First-principles data

tetragonal Y4Rh3Au in #123 / r2SCAN meta-GGA / interband ε2 (3 eV) 8.7 / interband ε2 (5 eV) 8.8
cubic CrS2 in #227 / r2SCAN meta-GGA / plasma frequency 2.26 eV / rms Fermi velocity 1.99 ×10⁵ m/s / resistivity times mean free path 21.7 ×10⁻¹⁶ Ω m² / spin polarisation of current 44 %
tetragonal CrRu4 in #87 / SevenNet-l3i5 (machine-learned potential) / bulk modulus 294 GPa
monoclinic Ba2BiTaO6 in #12, -1.5% axial strain in the [010] direction / HSE06 hybrid DFT / longest distance from Ta to its first shell of neighbours 1.998 Å / mean transverse strain 0.431 %
TiSi2(001) [Cmcm] on a Si3Ge(210) [P-4m2] [diamond structure (310)] substrate / r²SCAN+rVV10 with HSE06 band edges (remark: this method failed a lab check: a barrier's change between two metals on one substrate) / electron barrier 0.34 eV / hole barrier 0.48 eV
hexagonal Nb4SnC2P in #187 / r2SCAN meta-GGA / plasma frequency 4.83 eV / rms Fermi velocity 5.50 ×10⁵ m/s / resistivity times mean free path 12.5 ×10⁻¹⁶ Ω m² / lowest plasma frequency 3.43 eV / highest plasma frequency 5.40 eV / resistivity times mean free path along best axis 10.2 ×10⁻¹⁶ Ω m²
monoclinic Cd2PCl2 in #12 / GGA-PBEsol / lowest optical phonon at the zone centre (negative if imaginary) -42.65 cm⁻¹ / mean electronic relative permittivity 5.692 / long-wavelength refractive index (mean over directions) 2.386
La2Cu7Al3 in P2/m / r2SCAN meta-GGA / unscreened plasma energy of free electrons 4.40 eV / least unscreened plasma energy over polarisations 3.91 eV / lowest plasmon 13.00 eV / plasmonic quality −ε1/ε2 at 633 nm 0.45 / sunlight absorbed by an opaque piece 36 % / daylight through a 10 nm film 34 %